trigonal NpLiNaF6 (P-31c) was studied in r²SCAN shifted to the HSE06 gap, where its onset of direct absorption at 1 per μm equals 4.36 eV, its theoretical onset above band gap equals 0.16 eV, its onset of direct absorption at 10 per μm equals 7.96 eV, its direct absorption at 589 nm equals 0.00 per μm and its efficiency of an ideal solar cell 0.5 μm thick by direct absorption equals 0.0 %.

Within r²SCAN+rVV10, without spin-orbit coupling, over all directions, rhombohedral Al2MgSe2S2 (R-3m) is found to have a mean electron effective mass of 0.43 electron masses.

Within r²SCAN+rVV10, amorphous aluminum silicon barium oxynitride (Al0.58Si0.35Ba0.07O0.82N0.547) (remark: a learned potential made the glass; this method failed its lab check; its conductivities tend to be low) is found to have a Allen-Feldman thermal conductivity at 300 K of 1.16 W/(m K) and a thermal diffusivity at 300 K of 0.536 mm²/s.

cotunnite (PbCl2) was studied in r²SCAN+rVV10, where its elastic constant (C44) equals 11.9 GPa, its elastic constant (C55) equals 6.5 GPa and its elastic constant (C66) equals 25.6 GPa.